formula & symmetry & case & method & remark & Debye temperature from elastic wave velocities [K] \\
\hline
MoPtAl2 & P4/mmm & - & GGA-PBEsol & - & 355.4 \\
Mg2Cd2ZnSe5 & Imm2 & - & GGA-PBEsol & - & 214.6 \\
tetragonal Sc2IrAg & #123 & - & GGA-PBEsol & - & 299.5 \\
monoclinic Y3ScAl4O12 & #6 & - & HSE06 & - & 760.1 \\
monoclinic Y4CuO7 & #12 & - & GGA-PBEsol & - & 446.8 \\
monoclinic GaAlAs2 & #12 & in the GaAlP2 lattice & r²SCAN & - & 366.6 \\
V5Cu & P2/m & - & GGA-PBEsol & doubtful: it relaxed to a cell whose proportions differ from the given one's by over 8% & 410.6 \\
hexagonal RbLuTe2 & #194 & - & GGA-PBEsol & - & 175.0 \\
Cd2Zn2S3Se & P3m1 & - & GGA-PBEsol & - & 253.6 \\
monoclinic Y3Sc3C2 & #12 & C2/m ordering, 61% unlike pairs & SevenNet-l3i5 (machine-learned potential) & - & 350.0 \\
TiMo2Cr & P4/mmm & - & GGA-PBEsol & - & 425.5 \\
ZrIn2Ga & I4/mmm & - & GGA-PBEsol & - & 340.4 \\
BeZnTe2 & Pmc21 & - & GGA-PBEsol & - & 267.8 \\
MgScZr2 & P4mm & - & GGA-PBEsol & - & 302.2 \\